Calculated properties

| Compound | Symmetry | Method | Remark | Result |
|---|---|---|---|---|
| MgHg4STe4 | I-4m2 | DFT (PBEsol) | - | volume of the unit cell 648.1 Å³; number of formula units Z 2 |
| NdB4C2 | P4/mmm | SevenNet-0 (machine-learned potential) | doubtful: it relaxed to a cell whose proportions differ from the given one's by over 8% | unit cell volume (Z = 1) 67.55 Å³ |
| Y3O4Br | P4/mmm | DFT-LDA | - | unit cell volume 127.8 Å³; number of atoms in the cell 8; volume per atom 15.98 Å³ |
| V4MoAl | P4/mmm | HISS | - | volume of the unit cell 81.56 Å³; number of formula units Z 1 |
| CaEu2Al6Ge6 | P-31m | MACE-MPA-0 (machine-learned potential) | - | volume of the conventional unit cell 333.7 Å³; number of formula units Z 1; volume per atom 22.25 Å³ |
| Ag2Sn | R-3m | DFT (PBEsol) | - | unit cell volume (hexagonal axes) 175.2 Å³; number of atoms in the cell 9; volume per atom 19.46 Å³ |
| Ba2Ag | P-3m1 | r²SCAN+SOC | - | volume of the conventional unit cell 157.9 Å³; number of formula units Z 1 |
| Y6Pb3GeSi4 | P1 | r2SCAN meta-GGA | - | volume of the unit cell 335.3 Å³; number of atoms in the cell 14; volume per atom 23.95 Å³ |
| ScTiFe4 | F-43m | r2SCAN meta-GGA | doubtful | unit-cell volume (Z = 4) 335.3 Å³; volume per atom 13.97 Å³ |
| LiMgPdSn-type MnFeCoSi | - | MACE-MPA-0 (machine-learned potential) | - | unit cell volume 174.7 Å³; number of atoms in the cell 16 |
| PdTeSe | P3m1 | TM | - | conventional cell volume 65.12 Å³; number of atoms in the cell 3 |
| PNO2F6 | C2/m | HSE06+D3 | doubtful: two programs disagree under rVV10 | unit cell volume (20 atoms) 243.2 Å³ |
| Pd2MnO4 | I41/amd | PBE+U | - | cell volume V 349.4 Å³; number of formula units Z 4; volume per atom 12.48 Å³ |
| NaHCl2 | Pnnm | SevenNet-l3i5 (machine-learned potential) | - | cell volume V 171.5 Å³; number of formula units Z 2; volume per atom 21.44 Å³ |
| α-caustic soda | Cmcm | HSE06+D3 | - | conventional cell volume (12 atoms) 118.6 Å³; volume per atom 9.880 Å³ |
| Fe5Ga7 | I4mm | r2SCAN meta-GGA | - | volume of the unit cell (Z = 2) 366.9 Å³; volume per atom 15.29 Å³ |